Computed values

With r²SCAN+rVV10, we obtain for half-Heusler LiZnAs (space group F-43m) a calculated density of 4.81 g cm⁻³, an energy relative to competing phases of -122 meV atom⁻¹ and an E_coh per atom of 2.73 eV atom⁻¹. As measured, it has a density of 4.58 g/cm³ (zincblende).

With DFT (r2SCAN), we obtain for MgRh₈ (space group I4/mmm, tetragonal) an enthalpy of formation of -0.1 eV atom⁻¹.

Calculations on Fr₂USe₃ (space group Cmcm, orthorhombic) with r²SCAN+rVV10 yield a shortest U–Se bond length of 2.65 Å and a shortest Fr–Se bond length of 3.67 Å.

Calculations on Y₃RhSn₃Ge₂ (space group P6̄2m, hexagonal) with DFT (r2SCAN) yield a hyperbolic bandwidth of 0.00 eV and an average interband ε₂ between 800 and 2500 nm of 34.

With DFT (r2SCAN), we obtain for Li₂AgF₆ (space group P1̄, triclinic) a calculated density of 3.42 g cm⁻³, an energy relative to competing phases of 71 meV atom⁻¹ and an E_coh per atom of 3.16 eV atom⁻¹.

With DFT (r2SCAN), we obtain for the Si-O pair (Si_N–O_N) in beta-Si₃N₄ an E_b (isolated defects minus complex) for O_N• + Si_N• ⇌ (O_N–Si_N)•• of -0.68 eV and an E_b (isolated defects minus complex) for O_N• + Si_N′ ⇌ (O_N–Si_N)× of 0.74 eV.

Calculations on Ca₂PtH₄ (space group I4/mmm, tetragonal) with mBEEF (remark: doubtful: the gap is so narrow that the bands may be inverted) yield a conduction-band effective mass of 0.17 m0.

Calculations on TiNb₂Au (space group P4/mmm, tetragonal) with DFT (r2SCAN) yield a DOS at E_F with SOC of 1.01 per eV per atom.